According to HSE06, LuZnGaO<sub>4</sub> (space group P2<sub>1</sub>/c) has a conventional cell volume of 335.2 Å³ and a number of atoms in the cell of 28.

According to r2SCAN, CaRuBi (space group P4/nmm) has a conventional cell volume (Z = 2) of 145.3 Å³ and a volume per atom of 24.21 Å³.

At the WC level, rutile-type calcium bromide shows a conventional cell volume of 198.5 Å³ and a number of atoms in the cell of 6.

According to r2SCAN, GaOsO4 (space group Cmmm) has a conventional cell volume of 124.4 Å³, a number of formula units Z of 2 and a volume per atom of 10.37 Å³.

According to r2SCAN, Mn<sub>2</sub>Fe<sub>5</sub>Pd<sub>3</sub> (space group P2/m) (remark: doubtful) has a conventional cell volume of 136.3 Å³, a number of atoms in the cell of 10 and a volume per atom of 13.63 Å³.

According to r2SCAN+D4, Ge<sub>2</sub>HS<sub>4</sub>Cl (space group P1) has a conventional cell volume (Z = 1) of 207.5 Å³.

At the r2SCAN level, TlLaF6 (space group C2/m) shows a conventional cell volume (32 atoms) of 416.3 Å³.

According to r2SCAN+rVV10, RbBr<sub>2</sub>F (space group P4/mmm) has a conventional cell volume (Z = 1) of 115.1 Å³.

According to PET-OMat-S (machine-learned potential), HCdOCl (space group P6<sub>3</sub>mc) has a conventional cell volume (8 atoms) of 128.3 Å³.

According to r2SCAN, Fe<sub>2</sub>SnSi (space group Immm) has a conventional cell volume (8 atoms) of 100.3 Å³.

According to PBEsol, Hf<sub>3</sub>ZrSe<sub>8</sub> (space group P-42m) has a conventional cell volume of 276.1 Å³ and a number of formula units Z of 1.

At the PBEsol level, PdNiIn<sub>3</sub> (space group P3m1) shows a conventional cell volume of 92.24 Å³ and a number of formula units Z of 1.

According to rev-vdW-DF2, RbTl4Br5 (space group Cmcm) has a conventional cell volume (Z = 4) of 1373 Å³ and a volume per atom of 34.32 Å³.

At the r2SCAN level, Mn<sub>4</sub>AlSnC<sub>2</sub> (space group P-6m2) (remark: not the ground state; doubtful) shows a conventional cell volume (Z = 1) of 98.92 Å³.

At the HSE12+SOC level, Cu2MgSiSe2Te2 (space group Fmm2) shows a conventional cell volume (32 atoms) of 799.3 Å³.

According to vdW-DF3-opt2, NbMo<sub>3</sub>S<sub>2</sub>Se<sub>6</sub> (space group P3m1) has a conventional cell volume (Z = 1) of 241.0 Å³.

According to MACE-MPA-0 (machine-learned potential), MnIr<sub>8</sub> (space group I4/mmm) has a conventional cell volume (18 atoms) of 256.2 Å³.

At the PBE level, calcium selenite (CaSeO<sub>3</sub>) (space group P2<sub>1</sub>/c) shows a conventional cell volume (20 atoms) of 305.0 Å³ and a volume per atom of 15.25 Å³.

At the revPBE level, zinc-blende ZnSe (space group F-43m) shows a conventional cell volume (Z = 4) of 192.7 Å³.

According to PET-OMat-S (machine-learned potential), HfZrB<sub>4</sub> (space group P6/mmm) has a conventional cell volume of 60.72 Å³ and a number of atoms in the cell of 6.

According to r2SCAN, U<sub>2</sub>Pt<sub>2</sub>In (space group P4/mbm) has a conventional cell volume of 226.2 Å³, a number of formula units Z of 2 and a volume per atom of 22.62 Å³.

At the TPSS level, HfIr<sub>2</sub>Cu (space group P4/mmm) shows a conventional cell volume (4 atoms) of 59.45 Å³.

At the r2SCAN level, CdHg<sub>3</sub>S<sub>2</sub>Te<sub>2</sub> (space group R3m) shows a conventional cell volume (hexagonal axes) of 733.0 Å³ and a number of formula units Z of 3.

At the r2SCAN level, Cu<sub>2</sub>InGaO<sub>4</sub> (space group P-3m1) shows a conventional cell volume (8 atoms) of 98.08 Å³.